PET-OMat-S (machine-learned potential) gives MoCrW (P-4m2) a cell volume V (Z = 4) of 180.8 Å³ and a volume per atom of 15.06 Å³. PET-OMat (a learned potential that was trained on PBE), at its own relaxed structure and not DFT's gives L12 YPd3 (Pm-3m) a cell volume V (Z = 1) of 70.24 Å³ and a volume per atom of 17.56 Å³. r²SCAN+rVV10 gives C10O10Tc2 (C2/c) a cell volume V (88 atoms) of 1359 Å³. r2SCAN predicts that CuSbAs2 (P2_1/c) has a cell volume V (Z = 4) of 387.5 Å³.